Calculated properties

compound & space group & system & theory & remark & result \\
\hline
Sc$_{4}$P$_{3}$S & Cmmm, No. 65 & -1.6% biaxial strain in the (100) plane & SevenNet-0 (machine-learned potential) & - & E(ε) − E(0) 4.683 meV atom⁻¹; mean in-plane stress (negative in compression) -2.544 GPa \\
PdP$_{2}$ & C2/c, No. 15 & -0.8% uniaxial strain along [001] & r2SCAN & - & E(ε) − E(0) 1.051 meV atom⁻¹; axial stress under uniaxial loading (tensile positive) -2.481 GPa \\
Ba2YFe3O8 & P4/mmm & -2.25% biaxial strain in the (100) plane & PBEsol & doubtful & E(ε) − E(0) 10.50 meV atom⁻¹; mean in-plane stress (negative in compression) -6.075 GPa \\
LaBiAl$_{2}$O$_{6}$ & R3, No. 146 & +3% biaxial strain in the (0001) plane & LDA & - & E(ε) − E(0) 24.88 meV atom⁻¹; mean in-plane stress (negative in compression) 11.93 GPa \\
InGa$_{6}$N$_{4}$As$_{3}$ & R3m, No. 160 & -1% biaxial strain in the (0001) plane & MACE-MPA-0 (machine-learned potential) & - & E(ε) − E(0) 1.444 meV atom⁻¹; mean in-plane stress (negative in compression) -1.356 GPa \\
zinc-blende BeS & F-43m & -2% uniaxial strain along [110] & r2SCAN+D3(BJ) & - & E(ε) − E(0) 3.475 meV atom⁻¹; axial stress under uniaxial loading (tensile positive) -3.785 GPa \\
Li$_{2}$NaTaS$_{4}$ & P-42m, No. 111 & +3% biaxial strain in the (001) plane & PBEsol & - & E(ε) − E(0) 4.859 meV atom⁻¹; mean in-plane stress (negative in compression) 0.784 GPa \\
LiScAlBiO$_{6}$ & R3, No. 146 & -1.5% uniaxial strain along [1-100] & r2SCAN & - & E(ε) − E(0) 1.519 meV atom⁻¹; axial stress under uniaxial loading (tensile positive) -2.977 GPa \\
Ga$_{5}$P$_{3}$As$_{2}$ & C2, No. 5 & -3% biaxial strain in the (010) plane, other dimensions held & CHGNet 0.3.0 (machine-learned potential) & - & E(ε) − E(0) 16.96 meV atom⁻¹; mean in-plane stress (negative in compression) -4.709 GPa \\
In$_{2}$S & Cmcm, No. 63 & -3% biaxial strain in the (001) plane & PBEsol & doubtful & E(ε) − E(0) 20.01 meV atom⁻¹ \\
B$_{5}$N$_{3}$PAs & Imm2, No. 44 & +1.5% shear strain between [001] and [100] & PET-OMAD-S (machine-learned potential) & - & E(ε) − E(0) 1.251 meV atom⁻¹; shearing stress 3.235 GPa \\
Ba$_{2}$NF & R-3m, No. 166 & +0.8% biaxial strain in the (0001) plane & PET-MAD-S 1.6 (machine-learned potential) & - & E(ε) − E(0) 0.859 meV atom⁻¹; mean in-plane stress (negative in compression) 0.743 GPa \\